Y6RuI10 (#2), (001) face, outermost layer I, subsurface I and I by r2SCAN+rVV10 → calculated gap at face 0.29 eV
YPSe2S2 (#2) by r2SCAN and r2SCAN+rVV10 → static dielectric constant 8.2
MnNb/amorphous Al2O3 gate stack by r2SCAN with HSE06 band edges (remark: a learned potential made the glass; doubtful) → hole barrier 4.453 eV
AgCuInGaTe4 (#82) by perturbation theory (r2SCAN) → electronic permittivity, as AMSET was given it 11.0
Ni4Pt5Zn (#123) by r2SCAN meta-GGA → electrons per atom (filled shells, Ni 3d) 8.7, band centre from the Fermi level (filled shells, Ni 3d) -2.06 eV, electrons per atom (filled shells, Pt 5d) 9.1, band centre from the Fermi level (filled shells, Pt 5d) -3.62 eV, electrons per atom (filled shells, Zn 3d) 10, band centre from the Fermi level (filled shells, Zn 3d) -7.44 eV
LaCoPt4 (#191), double counting: fixed, kelvin: 600 by PBEsol+DMFT at 600 K with a fixed double counting, paramagnetic → paramagnet's gap by DMFT 0.0 eV, mass enhancement by DMFT 2.10, electronic heat capacity coefficient γ by DMFT, per formula unit 29.8 mJ/(mol K²), paramagnet's largest lasting local moment along one axis by DMFT 1.10 μB, largest instantaneous local moment along one axis by DMFT 1.67 μB
HfTiV2N4 (#160), (11-20) face, film thickness 7.5 Å by DFT (PBEsol) → surface energy 2.46 J/m2
Nb2O5 (P21/m), holes by HSE06 + spin-orbit coupling → Seebeck coefficient at 600 K (doping 1e+18 per cm³) 787 μV/K, Seebeck coefficient at 600 K (doping 1e+19 per cm³) 589 μV/K, Seebeck coefficient at 600 K (doping 1e+20 per cm³) 392 μV/K, Seebeck coefficient at 600 K (doping 1e+21 per cm³) 207 μV/K